Crystal & Space group & Functional & net magnetic moment [μB per formula unit] \\
\hline
cadmium diiodide & I-42d & r2SCAN+rVV10 & 0.00 \\
Ba3BiN & P63/mmc & r2SCAN+rVV10 & 0.00 \\